Computed values

Compound, Space group, Case, Method, Result
orthorhombic MgV₂O₃, Immm, -, HSE06, V/N 9.7 Å³ per atom
trigonal PdAg₆Zn₁₀, P3̄1m, -, r²SCAN, "plasma energy ħω_p 5.94 eV; square root of the mean-square Fermi velocity 9.50 ×10⁵ m/s; figure of merit ρ0λ 14.1 ×10⁻¹⁶ Ω m²; minimum plasma frequency 5.36 eV; ωp,max 6.96 eV; product of bulk resistivity and mean free path (ρ0λ) along the optimal axis 10.8 ×10⁻¹⁶ Ω m²"
orthorhombic Nb₁₁Ru, Immm, -, r²SCAN, Fermi-level DOS projected onto Nb 4d orbitals (per eV per Nb atom) 0.95; Fermi-level DOS projected onto Ru 4d orbitals (per eV per Ru atom) 0.40
Pt3Zn2Ga, P4/mmm, (102) surface, r2SCAN+rVV10, specific surface energy 1.62 J m-2
Te2Se, P-3m1, -, r2SCAN+rVV10, principal EFG component Vzz at the Te site 7.94 ×10²¹ V/m²; quadrupole asymmetry parameter for tellurium 0.00; principal EFG component Vzz at the Se site 6.39 ×10²¹ V/m²; quadrupole asymmetry parameter for selenium 0.00
triclinic RaI₄, P1̄, "substitutional Br on the I site (Br_I) (site 2 of 4), 1/24 substitution", r²SCAN, a-axis lattice constant 5.850 angstrom; unit-cell edge length b 8.936 angstrom; c-axis lattice parameter 9.295 angstrom; average distance from the dopant site to its nearest neighbor 3.306 angstrom; ΔV/V (per-atom volumes) -0.892 %
cubic HfFe₄In, F4̄3m, -, r²SCAN, Fermi-level DOS projected onto Hf 5d orbitals (per eV per Hf atom) 0.93; Fermi-level DOS projected onto Fe 3d orbitals (per eV per Fe atom) 1.09; Fermi-level DOS projected onto In 5s orbitals (per eV per In atom) 0.024; Fermi-level DOS projected onto In 5p orbitals (per eV per In atom) 0.40
triclinic CH₈N₄O₄S, P1̄, -, r2SCAN + SOC, spin splitting of the valence band 0.00 meV; valence-band spin-splitting coefficient α 0.00 eV Å; conduction-band spin splitting 0.00 meV; conduction-band spin-splitting coefficient α 0.00 eV Å
tetragonal YCo₃Si, P4/nmm, -, r²SCAN, maximum local moment m_max 2.21 Bohr magnetons; saturation magnetisation μ_0M_s 0.87 T; absolute spin polarisation at the Fermi level 24 %; min(E_non-FM) − EFM 8 meV per magnetic atom
tetragonal Ba₃AlO₅ (101), I4/mcm, -, r2SCAN+rVV10, specific surface energy 0.81 J m-2
monoclinic NaPm(SO₄)₂, P2₁/m, -, r2SCAN shifted to the HSE06 gap, "refractive index along the b axis at 589 nm 1.62; 589 nm refractive index along an indicatrix axis inclined at 35° to a 1.62; refractive index (589 nm, 42° from c) 1.68"
hexagonal WSi₂, -, "substitutional Co on the Si site (Co_Si), 1/18 substitution", HSE06, theoretical gap between the highest occupied and lowest unoccupied levels 0.000 eV